DFT results

B21O24N5 [R32, no. 155]
functional: r²SCAN, harmonic
remark: relaxed again to a c axis 10% shorter than its try's
ratio of upper to lower edge energy of the lowest-energy phonon gap with the r2SCAN meta-GGA (taken as 1 if gapless): 1.05
r2SCAN ZPE: 137.5 meV per atom
r2SCAN vibrational entropy at 298 K: 615 J/(mol K)